Computed values

When C₁₃H₁₃N₃O₄ (Pc) is calculated with r²SCAN+rVV10, the compression modulus is 16 GPa. When Sc₃Rh₂Pt (P4/mmm) is calculated with r²SCAN, the compression modulus is 150 GPa.